Simulation summary

Crystal, Symmetry, Method, Remark, Result
Nb2 O6 Sr1, "Pnma, orthorhombic", r2SCAN meta-GGA, -, cell volume V (36 atoms) 475.6 Å³
Br3 Cs2 Ge2 I3, "Cm, monoclinic", PET-OMat-S (machine-learned potential), -, cell volume V 860.3 Å³; number of formula units Z 2
Cd3HgZn2TeSe5, Cm, PET-OMat-S (machine-learned potential), -, cell volume V (24 atoms) 693.0 Å³
PdCo3GeSi3, R3, MS-B86bl, -, cell volume V (hexagonal axes) 281.8 Å³; number of formula units Z 3; volume per atom 11.74 Å³
Lu1 Mg1 Y1, "C2, monoclinic", DFT (PBEsol), -, cell volume V (Z = 4) 327.1 Å³
Mg2 Nb1 Sc2, "I4/mmm, tetragonal", PET-MAD-S 1.6 (machine-learned potential), -, cell volume V 222.1 Å³; number of formula units Z 2
B1 In3 P2 Sb2, "Pmm2, orthorhombic", r2SCAN meta-GGA, -, cell volume V (8 atoms) 206.7 Å³
Cu6 Nb1 Ti5, "Immm, orthorhombic", r2SCAN+SOC, -, cell volume V (Z = 2) 343.0 Å³
Al2 As1 Ga1 Sb2, "P3m1, trigonal", DFT (PBE), -, cell volume V 334.4 Å³; number of atoms in the cell 12
MgRuPdIn, F-43m, PET-OMat-S (machine-learned potential), -, cell volume V (16 atoms) 263.1 Å³
fluorite-type SrBr₂, -, MACE-MPA-0 (machine-learned potential), -, cell volume V 412.0 Å³; number of atoms in the cell 12; volume per atom 34.33 Å³
Bi1 Sb1 Te3, "Cm, monoclinic", PBE+D3(BJ), -, cell volume V 635.2 Å³; number of atoms in the cell 20
Mo1 Ni2 Ta1 Ti2, "P4mm, tetragonal", PET-OMat-S (machine-learned potential), -, cell volume V 88.02 Å³; number of formula units Z 1; volume per atom 14.67 Å³
Al6 Cu6 Ti1, "Immm, orthorhombic", r2SCAN meta-GGA, -, cell volume V 351.4 Å³; number of atoms in the cell 26
Mg7Al2O10, P2/m, r2SCANh, -, cell volume V 702.2 Å³; number of formula units Z 4
Po1 Zn1, "P6₃mc, hexagonal", B3PW91, -, cell volume V (Z = 2) 128.4 Å³; volume per atom 32.09 Å³
W2Co3PtNi2, Pmm2, r2SCAN meta-GGA, -, cell volume V 96.95 Å³; number of atoms in the cell 8
As4 Ba4 O3 Zn5, "Pmna, orthorhombic", r2SCAN+rVV10, -, cell volume V 1341 Å³; number of formula units Z 4
Pb1 Si1 Sn2, "R3m, rhombohedral", TM, doubtful: the cell isn't fully relaxed, cell volume V (hexagonal axes) 764.8 Å³; number of atoms in the cell 24
Cu1 Li1 O4 Sr2, "P4/mmm, tetragonal", PBEsol0, -, cell volume V (Z = 1) 102.0 Å³
B1 Se1, "R-3m, rhombohedral", r2SCAN+D4, -, cell volume V (hexagonal axes) 195.8 Å³; number of formula units Z 6
C3 N1 Nb4, "Pm-3m, cubic", rVV10, -, cell volume V (8 atoms) 92.79 Å³
As1 Ga1, "R-3m, rhombohedral", PET-MAD-S 1.6 (machine-learned potential), -, cell volume V (hexagonal axes) 276.0 Å³; number of formula units Z 6
Ba2 O6 Ti1 Zr1, "P4/mmm, tetragonal", rigid-ion Morse (force field), -, cell volume V 137.7 Å³; number of formula units Z 1; volume per atom 13.77 Å³
Y3Sc3AsS5, Cm, HISS, -, cell volume V (24 atoms) 472.7 Å³; volume per atom 19.69 Å³
Cu1 Pd1 Ti4, "I422, tetragonal", EAM (force field), -, cell volume V 202.4 Å³; number of formula units Z 2; volume per atom 16.87 Å³
TaNb2N3, Cm, PET-OMAD-S (machine-learned potential), -, cell volume V (Z = 2) 127.9 Å³; volume per atom 10.66 Å³
O5 Ti1 W1, "Pmn2₁, orthorhombic", SevenNet-l3i5 (machine-learned potential), -, cell volume V (Z = 2) 190.3 Å³
Se1 Te4 Zn5, "R3m, rhombohedral", MACE-MPA-0 (machine-learned potential), -, "cell volume V (hexagonal axes, 30 atoms) 858.6 Å³; volume per atom 28.62 Å³"
Ag2 Cr5 V3, "P4/mmm, tetragonal", r2SCAN meta-GGA, -, cell volume V (10 atoms) 144.5 Å³
Nb2WCN2, Amm2, HSE06 hybrid DFT, -, cell volume V (12 atoms) 127.3 Å³
HfZrV10, C2/m, HSE06 hybrid DFT, -, cell volume V (24 atoms) 352.8 Å³